DFT results

La₂N₄W (space group Fddd), T = 300 K by r2SCAN => κph 5.8 W m-1 K-1, lattice thermal conductivity κ_pure of isotopically pure material 5.8 W m-1 K-1, κ_lat (grain size 100 nm) 3.9 W m-1 K-1, lattice thermal diffusivity (D_lat) 3.1 mm²/s, heat capacity at constant volume (Cv) 1.90 MJ/(m³ K), heat-capacity-weighted anharmonic phonon linewidth as a percentage of frequency 2.1